Ga2AlB2As5 in #8, Cm site ordering, fraction of unlike pairs = 50%; PBEsol; relative energy vs. the Cm ordering with 42% heteroatomic pairs: -0.032 meV atom⁻¹